Simulation summary

MoMnFeZn (F-43m)
functional: PBEsol+DMFT
electronic heat capacity coefficient: 31.768 mJ/(mol K²)

BaMg2S3 (Immm)
functional: DFT-r2SCAN
vibrational entropy at 50 K: 18.0 J/(mol K)
vibrational entropy at 100 K: 57.6 J/(mol K)
vibrational entropy at 200 K: 129.6 J/(mol K)
vibrational entropy at 298 K: 181.8 J/(mol K)
vibrational entropy at 600 K: 281.4 J/(mol K)
vibrational entropy at 1000 K: 357.0 J/(mol K)

Ca2RhPd3Ga4 (P-4m2)
functional: DFT-r2SCAN
formation energy relative to the convex hull: 7 meV atom⁻¹
cohesive energy per atom: 4.10 eV/atom
DOS at EF: 0.38 per eV per atom
unrenormalized Sommerfeld coefficient γ0: 8.9 mJ/(mol K²)
theoretical density: 7.00 g/cm³

1T-titanium diselenide (TiSe2) (P-3m1), +3% [1-100]/[0001] shear strain
functional: PBEsol+DMFT
electronic heat capacity coefficient: 1.710 mJ/(mol K²)

Nb3MoTe8 (Pm)
functional: r²SCAN+rVV10
formation energy relative to the convex hull: 10 meV atom⁻¹
cohesive energy per atom: 4.34 eV/atom
DOS at EF: 0.23 per eV per atom
unrenormalized Sommerfeld coefficient γ0: 6.5 mJ/(mol K²)
theoretical density: 7.19 g/cm³
formation energy with SOC: -0.472 eV/atom

Ti5NiSn2 (Pm)
functional: DFT-r2SCAN
formation energy relative to the convex hull: 96 meV atom⁻¹
cohesive energy per atom: 4.64 eV/atom
DOS at EF: 0.49 per eV per atom
unrenormalized Sommerfeld coefficient γ0: 9.28 mJ/(mol K²)
theoretical density: 6.46 g/cm³
formation energy with SOC: -0.312 eV/atom

ordered Hf0.75Zr0.25Rh (R-3m)
functional: DFT-r2SCAN
formation energy relative to the convex hull: 72 meV atom⁻¹
cohesive energy per atom: 6.68 eV/atom
DOS at EF: 0.79 per eV per atom
unrenormalized Sommerfeld coefficient γ0: 3.74 mJ/(mol K²)
theoretical density: 12.36 g/cm³
formation energy with SOC: -0.871 eV/atom

Ca3Mg4Au4 (Immm)
functional: DFT-r2SCAN
formation energy relative to the convex hull: 13 meV atom⁻¹
cohesive energy per atom: 3.10 eV/atom
DOS at EF: 0.43 per eV per atom
unrenormalized Sommerfeld coefficient γ0: 11.1 mJ/(mol K²)
theoretical density: 6.61 g/cm³
formation energy with SOC: -0.677 eV/atom